Calculated properties

monoclinic Cs₂H₄InK (space group Cm); WC; unit cell volume 402.7 Å³; number of formula units Z 2